Task: estimate the r2SCAN+rVV10 result for amorphous In11Te89 (remark: a learned potential made the glass).
Answer: density ρ 5.73 g/cm³

Task: estimate the r2SCAN+rVV10 result for TiS₃ (P2₁/m).
Answer: density ρ 3.22 g/cm³, decomposition energy ΔEd (compound minus competing phases) -24 meV/atom and cohesive energy of the solid 4.68 eV per atom
As measured, TiS3 (P21/m) has a density of 3.25 g/cm³ (x-ray).

Q: What does r2SCAN meta-GGA give for BaSrPb₂S₄ (P2/m)?
A: The density ρ is 5.573 g/cm³, the nearest-neighbor distance averaged over all atoms is 3.032 angstrom, the length of lattice vector a is 7.476 angstrom, the unit-cell edge length b is 4.326 angstrom, the unit cell dimension c is 7.501 angstrom and the lattice angle β of the conventional cell is 109.5 °.

Q: What does r2SCAN+U give for V₄O₅F₇ (P1)?
A: The density ρ is 3.51 g/cm³ and the decomposition energy ΔEd (compound minus competing phases) is 3 meV/atom.

Q: What does r2SCAN meta-GGA give for Sr₂Co₂ScN₃ (Cmcm)?
A: The density ρ is 4.69 g/cm³, the decomposition energy ΔEd (compound minus competing phases) is 167 meV/atom, the cohesive energy of the solid is 4.75 eV per atom and the total density of states (TDOS) at EF is 0.26 per eV per atom.

Q: What does r2SCAN meta-GGA give for MgHgS₂ (R-3m) (remark: elastically unstable)?
A: The density ρ is 4.97 g/cm³.

Task: estimate the r2SCAN+rVV10 result for ZrMoO₅ (P-1).
Answer: density ρ 5.18 g/cm³ and decomposition energy ΔEd (compound minus competing phases) 36 meV/atom

Q: What does r2SCAN+rVV10 give for SiO₂-SrO glass (molar ratio 89:11) (remark: a learned potential made the glass)?
A: The density ρ is 2.490 g/cm³, the tensile modulus is 64.946 GPa, the average coordination number of the cations is 4.225, the average distance between bonded atoms is 1.771 angstrom and the energy of formation ΔEf is -3.012 eV per atom.

Q: What does r2SCAN+rVV10 give for Al₂O₃-GeO₂-La₂O₃ glass (molar ratio 77.3:18.2:4.5) (remark: a learned potential made the glass)?
A: The density ρ is 3.597 g/cm³, the tensile modulus is 134.685 GPa, the average coordination number of the cations is 4.683, the average distance between bonded atoms is 1.862 angstrom and the energy of formation ΔEf is -3.083 eV per atom.

Q: What does r2SCAN meta-GGA give for Sc₄Ni₂In₃Si (Amm2)?
A: The density ρ is 5.85 g/cm³, the decomposition energy ΔEd (compound minus competing phases) is 51 meV/atom, the cohesive energy of the solid is 4.35 eV per atom and the total density of states (TDOS) at EF is 0.51 per eV per atom.

Task: estimate the r2SCAN meta-GGA result for HfTaC₂ (P4/mmm).
Answer: density ρ 13.59 g/cm³, cohesive energy of the solid 8.29 eV per atom and total density of states (TDOS) at EF 0.256 per eV per atom
In experiments on Ta0.5Hf0.5C (alloy, rock salt, Fm-3m), the density is 13.6 g/cm³ (X-ray diffraction).

Task: estimate the r2SCAN meta-GGA result for Ti₂Mo₉Tc (P-3m1).
Answer: density ρ 9.44 g/cm³, decomposition energy ΔEd (compound minus competing phases) 21 meV/atom, cohesive energy of the solid 5.67 eV per atom and total density of states (TDOS) at EF 0.52 per eV per atom

Q: What does r2SCAN meta-GGA give for Fe₇Zn (I4/mmm)?
A: The density ρ is 7.97 g/cm³.

Q: What does r2SCAN+U give for MnSn(BO3)2 (R-3)?
A: The density ρ is 4.77 g/cm³ and the decomposition energy ΔEd (compound minus competing phases) is -22 meV/atom.
As measured, MnSn(BO3)2 (R-3) has a density of 4.73 g/cm³ (tusionite).

Task: estimate the r2SCAN+rVV10 result for MgInGaTe₂Se₂ (R3m).
Answer: density ρ 5.06 g/cm³, decomposition energy ΔEd (compound minus competing phases) 8 meV/atom and cohesive energy of the solid 3.33 eV per atom

Task: estimate the r2SCAN meta-GGA result for MgHfZr₄N₆ (Cmmm).
Answer: density ρ 7.69 g/cm³, decomposition energy ΔEd (compound minus competing phases) 16 meV/atom, cohesive energy of the solid 6.81 eV per atom and total density of states (TDOS) at EF 0.22 per eV per atom